We ran DFT (r2SCAN) on RbNa2AgF8 [P-1] and found that its formation energy relative to the convex hull is 52 meV/atom, its atomisation energy per atom is 3.01 eV per atom and its D_calc is 3.52 g cm⁻³.
We ran r²SCAN+rVV10 on TbBrCl2 [C2/m] (remark: 4f levels left out) and found that its formation energy relative to the convex hull is 38 meV/atom and its D_calc is 4.06 g cm⁻³.
We ran AM05 on the (001) surface of gallium(II) sulfide (GaS) [Pnnm] (10.9 Å film) and found that its computed minimum direct energy gap is 1.573 eV. In the lab, bulk GaS (hexagonal, P63/mmc) shows a smallest direct gap of 3.05 eV.
We ran DFT (r2SCAN) on Zr₆IrSn₂ [P6̄2m] and found that its average Zr Bader charge is 1.06 e, its average Ir Bader charge is -2.80 e and its average Sn Bader charge is -1.79 e.
We ran DFT (r2SCAN) on La₄InBi [C2/c] and found that its shear modulus G is 17.5 GPa, its Young modulus is 45.4 GPa, its negative ratio of transverse to axial strain is 0.30, its D_calc is 7.13 g cm⁻³, its bulk modulus −V(∂P/∂V) is 37.0 GPa and its universal elastic anisotropy index is 0.61.
We ran hybrid DFT (HSE06) on Zn₁₁Se₁₀ [P4̄m2] and found that its computed smallest direct gap is 2.14 eV.
When La2NiP [Pnma] is calculated with PBEsol+DMFT, the largest lasting magnetic moment of any d shell in the paramagnetic regime is 0.061 μB, the largest instantaneous d-electron local moment is 1.024 μB and the quasiparticle mass enhancement is 1.097.
We ran DFT (r2SCAN) on Sc₃MgN [Cm] and found that its number of 3d electrons per scandium atom in filled states is 1.8, its normalized first moment of the occupied Sc 3d projected density of states about E_F is -1.59 eV, its number of 2p electrons per nitrogen atom in filled states is 4.2 and its normalized first moment of the occupied N 2p projected density of states about E_F is -4.30 eV.
We ran r²SCAN + spin-orbit coupling on Ba2GaGeN [P21/m] (remark: The undoped crystal's own electrons and holes change the coefficient by 10 μV/K or more up to 10¹⁹ per cm³ at 300 K, up to 10²⁰ at 600 K and up to 10²⁰ at 900 K, and the second set's often at heavier doping and lower temperature too. Those values hang on the gap, and on giving electrons and holes the same relaxation time. r2SCAN usually makes a gap too narrow. HSE06 gives these bands a gap of 0.37 eV) and found that its electrical conductivity per relaxation time σ/τ of the undoped material in its most conductive direction at 300 K is 1.0 ×10¹⁸ per Ω m s, its electrical conductivity per relaxation time σ/τ of the undoped material in its most conductive direction at 600 K is 7.4 ×10¹⁸ per Ω m s, its electrical conductivity per relaxation time σ/τ of the undoped material in its most conductive direction at 900 K is 17 ×10¹⁸ per Ω m s, its σ/τ (no doping, second principal direction, T = 300 K) is 0.22 ×10¹⁸ per Ω m s, its σ/τ (no doping, second principal direction, T = 600 K) is 1.6 ×10¹⁸ per Ω m s and its σ/τ (no doping, second principal direction, T = 900 K) is 3.8 ×10¹⁸ per Ω m s.
When ordered ZnSe₀.₄Te₀.₆ [Imm2] is calculated with MACE-MPA-0 (machine-learned potential), the K_0 is 47 GPa.
When Sc₅NiAl₄ [P4/mmm] is calculated with DFT (r2SCAN) (remark: metallic, and in good metals electrons carry most of the heat), the bulk-to-shear modulus ratio is 2.03, the longitudinal wave speed c_L is 6.40 km s⁻¹, the S-wave velocity V_S is 3.49 km s⁻¹, the average sound velocity is 3.89 km s⁻¹, the Debye temp. is 438 K and the minimum lattice contribution to the thermal conductivity is 1.1 W m-1 K-1.
When a random alloy of Mo0.875W0.125O3 [P21/c] is calculated with DFT (r2SCAN), the mixing enthalpy ΔH_mix is 1.2 meV/atom, the regular-solution interaction parameter is 0.045 eV per shared site, the D_calc is 4.80 g cm⁻³ and the relative excess volume V^E/V_Vegard is -0.1 %.
We ran r²SCAN + spin-orbit coupling on conduction electrons in NaZn(CO₃)(OH) [Pc] and found that its Seebeck coefficient at 300 K and a carrier concentration of 1e+18 cm⁻³ is -410 μV/K, its Seebeck coefficient at 300 K and a carrier concentration of 1e+19 cm⁻³ is -219 μV/K and its Seebeck coefficient at 300 K and a carrier concentration of 1e+20 cm⁻³ is -71 μV/K.
We ran DFT (r2SCAN) on Ti₄PtN₂ [Cmcm] and found that its reflectance at a wavelength of 450 nm is 49 %, its reflectance at a wavelength of 550 nm is 50 %, its reflectance at a wavelength of 633 nm is 56 % and its reflectance at a wavelength of 650 nm is 56 %.
We ran DFT (r2SCAN) on ScTe₂ [P3̄m1] and found that its formation energy from the elements is -1.04 eV per atom.
We ran DFT (r2SCAN) on Mg₂Al₃Si₂ [C2/m] and found that its ρλ product along the least favorable axis is 17.2 ×10⁻¹⁶ Ω m².